Calculated properties

CaCl2I2Rb2 in I4/mmm, tetragonal by GGA-PBEsol -> cell volume (Z = 2) 518.7 Å³
Au2IRb3 in Immm, orthorhombic by r²SCAN -> cell volume 542.4 Å³, number of formula units Z 2, volume per atom 45.20 Å³
Au3Ge4InSr2 in P-4m2, tetragonal by optPBE-vdW -> cell volume (Z = 1) 232.0 Å³
CdZnSSe in P3m1 by GGA-PBEsol -> cell volume 282.0 Å³, number of formula units Z 3, volume per atom 23.50 Å³
yavapaiite-type BaGeO8P2 in C2/m, monoclinic by LDA -> cell volume (Z = 2) 299.8 Å³
RuV5 in Cmmm, orthorhombic by GGA-PBEsol -> cell volume (Z = 2) 154.8 Å³, volume per atom 12.90 Å³
Mo5Nb in Cmmm, orthorhombic by GGA-PBEsol -> cell volume (Z = 2) 188.0 Å³
AsO3Y in R3m, rhombohedral by LDA -> cell volume (hexagonal axes) 246.8 Å³, number of formula units Z 3
CHfOTi in R3m, rhombohedral by SevenNet-0 (machine-learned potential) -> cell volume (hexagonal axes, Z = 3) 134.9 Å³
Ga2Mo4Ti in Pm, monoclinic by r²SCAN -> cell volume (70 atoms) 1060 Å³
AgAsIn2S2 in I-4m2, tetragonal by r2SCAN+rVV10 -> cell volume (Z = 2) 306.4 Å³
GdIr2NbSb2 in I-42d, tetragonal by r²SCAN -> cell volume (24 atoms) 519.4 Å³, volume per atom 21.64 Å³
wurtzite ZnSe in P63mc by LDA -> cell volume (Z = 2) 86.93 Å³, volume per atom 21.73 Å³
CrNb2Ru in Fm-3m, cubic by r²SCAN -> cell volume 243.9 Å³, number of formula units Z 4
O5SSc2 in P21/c, monoclinic by r²SCAN -> cell volume 417.0 Å³, number of formula units Z 4, volume per atom 13.03 Å³
CoFe in P-3m1, trigonal by MACE-MPA-0 (machine-learned potential) -> cell volume (4 atoms) 47.21 Å³
B4NbZr in Immm, orthorhombic by GGA-PBEsol -> cell volume (12 atoms) 114.3 Å³
MgS2 in P63/mmc, hexagonal by PET-OMAD-S (machine-learned potential) -> cell volume 121.0 Å³, number of atoms in the cell 6, volume per atom 20.16 Å³
HgO2Zn in P-4m2, tetragonal by optB86b-vdW -> cell volume (4 atoms) 58.32 Å³
CsNaSe5Sn2 in Cc, monoclinic by GGA-PBEsol -> cell volume 1104 Å³, number of atoms in the cell 36, volume per atom 30.67 Å³
Sr2ZnO3 in Immm by r2SCAN+rVV10 -> cell volume 176.8 Å³, number of atoms in the cell 12
rocksalt yttrium arsenide by r²SCAN -> cell volume 197.6 Å³, number of formula units Z 4, volume per atom 24.70 Å³
TiAl in P-6m2 by AM05 -> cell volume (2 atoms) 32.40 Å³
AgGaPd2 in P4/mmm, tetragonal by r²SCAN -> cell volume (Z = 1) 60.80 Å³